Computed values

Formula & Space group & Theory & Unscreened intraband plasma energy [eV] & Lowest plasmon excitation energy [eV] & Localized surface plasmon resonance quality factor −ε_1/ε_2 at 633 nm & Absorptance averaged over the solar spectrum in the opaque limit [%] & Daylight transmission at 10 nm thickness [%] & Mean ε2 over 800–2500 nm (interband only, no Drude term) \\
\hline
Ho₄FeGa₁₂ & Im3̄m & DFT-r2SCAN & 4.08 & 14.57 & 0.17 & 33 & 16 & 54 \\